Calculated properties

β-NaBH4 (space group No. 137), Ca_Na | DD-RSH-CAM | E(+/0) - E_VBM 8.40 eV | E_CBM - E(+/0) 1.55 eV | E(0/-) - E_VBM 9.12 eV | E_CBM - E(0/-) 0.83 eV
chalcopyrite BeSiAs2 (space group I-42d), interstitial As | HSE (remark: further charges may be stable) | E(+/-) - E_VBM 0.96 eV | E_CBM - E(+/-) 0.69 eV
2H-WSe2, N_Se–Re_W complex | r²SCAN (remark: at or just beyond a band edge in HSE06) | E(0/-) - E_VBM 1.26 eV
AgCuZnSnTe4 (space group No. 82), V_Cu | HSE | E(0/-) - E_VBM 0.06 eV | E_CBM - E(0/-) 0.38 eV
ordered Hf0.5Zr0.5O2 (space group No. 7), Sr_Hf–Y_Zr complex, alloy with ordered site occupancy | r²SCAN (remark: the host may rearrange around Sr_Hf–Y_Zr(+1); the host may rearrange around Sr_Hf–Y_Zr(0)) | E(+/0) - E_VBM 0.06 eV
α-quartz SiO2 (space group No. 154), Hf_Si–Mg_Si complex | r²SCAN | E(-/2-) - E_VBM 2.81 eV
Zr2Pt2GaSb (space group No. 122), V_Zr | HSE | E(-/2-) - E_VBM 0.62 eV | E_CBM - E(-/2-) 0.78 eV | E(2-/3-) - E_VBM 0.74 eV | E_CBM - E(2-/3-) 0.66 eV | E(3-/4-) - E_VBM 0.87 eV | E_CBM - E(3-/4-) 0.53 eV
ferroelectric SrBi2Ta2O9, Sn_Bi | HSE | E(+/-) - E_VBM 2.42 eV | E_CBM - E(+/-) 1.35 eV
Cu2CdSnSe2S2 (space group No. 5), In_Cd | DD-RSH-CAM | E(+/0) - E_VBM 1.20 eV | E_CBM - E(+/0) 0.00 eV
α-TiNBr (space group Pmmn), interstitial H | DD-RSH-CAM | E(+/0) - E_VBM 2.18 eV | E_CBM - E(+/0) 0.01 eV
Cu2InBSe4 (space group I-4), Sn on In's site | r2SCAN with HSE06 band edges | E(+/0) - E_VBM 1.14 eV | E_CBM - E(+/0) 0.57 eV | E(0/-) - E_VBM 1.48 eV | E_CBM - E(0/-) 0.24 eV
Ba2InTaO6 (space group Fm-3m), Ta vacancy | DD-RSH-CAM (remark: further charges may be stable) | E(3+/2+) - E_VBM 1.88 eV | E_CBM - E(3+/2+) 5.27 eV | E(2+/-) - E_VBM 2.46 eV | E_CBM - E(2+/-) 4.70 eV | E(-/5-) - E_VBM 2.92 eV | E_CBM - E(-/5-) 4.23 eV
Ti2Pd2AlSb (space group No. 122), Te_Sb | r2SCAN with HSE06 band edges (remark: further charges may be stable) | E(+/0) - E_VBM 0.85 eV | E_CBM - E(+/0) 0.02 eV
Mg2ZnO3 (space group No. 36), V_O, 4a (0, 0.33, 0.89) | r2SCAN with HSE06 band edges (remark: further charges may be stable) | E(2+/+) - E_VBM 2.00 eV | E_CBM - E(2+/+) 2.29 eV | E(+/0) - E_VBM 2.27 eV | E_CBM - E(+/0) 2.03 eV
MgB2C2 (space group No. 64), Li_Mg, frac. coords [0, 0.22, 0.49], Wyckoff symbol 8f | HSE | E(0/-) - E_VBM 0.06 eV | E_CBM - E(0/-) 1.83 eV
Mg2Ti3O8 (space group No. 186), Al_Ti | r2SCAN with HSE06 band edges (remark: further charges may be stable) | E(0/-) - E_VBM 1.25 eV | E_CBM - E(0/-) 3.14 eV
Sr5Ga6O14 (space group No. 14), La_Sr, site multiplicity 4, Wyckoff letter e, coordinates 0.41 0.75 0.0 | HSE | E(+/0) - E_VBM 4.72 eV | E_CBM - E(+/0) 0.04 eV
B20 RuGe (space group P213), In on Ge's site | HSE | E(0/-) - E_VBM 0.00 eV | E_CBM - E(0/-) 0.61 eV
BeGeN2 (space group No. 33), Ge_N, 4a (0.09, 0.63, 0.39) | HSE (remark: further charges may be stable) | E(3+/2+) - E_VBM 0.84 eV | E_CBM - E(3+/2+) 4.19 eV | E(2+/+) - E_VBM 0.98 eV | E_CBM - E(2+/+) 4.05 eV | E(+/0) - E_VBM 1.90 eV | E_CBM - E(+/0) 3.13 eV
scheelite-type KTcO4 (space group I41/a), Mo on Tc's site | HSE (remark: further charges may be stable) | E(+/0) - E_VBM 2.04 eV | E_CBM - E(+/0) 2.73 eV | E(0/-) - E_VBM 2.05 eV | E_CBM - E(0/-) 2.72 eV
Ta2RuPtSn2 (space group I-42d), Ta vacancy | HSE | E(-/2-) - E_VBM 0.68 eV | E_CBM - E(-/2-) 0.77 eV | E(2-/3-) - E_VBM 0.80 eV | E_CBM - E(2-/3-) 0.64 eV
YZnAsO (space group No. 129), V_Y | r2SCAN with HSE06 band edges | E(0/-) - E_VBM 0.01 eV | E_CBM - E(0/-) 1.79 eV | E(-/2-) - E_VBM 0.03 eV | E_CBM - E(-/2-) 1.76 eV | E(2-/3-) - E_VBM 0.08 eV | E_CBM - E(2-/3-) 1.72 eV
ZnSnSbAs (space group No. 9), Mn_Sn | r2SCAN+rVV10 with HSE06 band edges (remark: further charges may be stable) | E(-/2-) - E_VBM 0.36 eV | E_CBM - E(-/2-) 0.15 eV
kesterite-type Cu2ZnGeTe4, Ge_Zn | r2SCAN+rVV10 with HSE06 band edges (remark: further charges may be stable) | E(2+/+) - E_VBM 0.25 eV | E_CBM - E(2+/+) 0.29 eV | E(+/0) - E_VBM 0.53 eV | E_CBM - E(+/0) 0.02 eV